First-principles data

Crystal	Space group	Functional	Volume of the conventional unit cell (Z = 2) [Å³]	Volume per atom [Å³]
Co3Zn5	Cmmm, #65	DFT-r2SCAN	199.8	12.49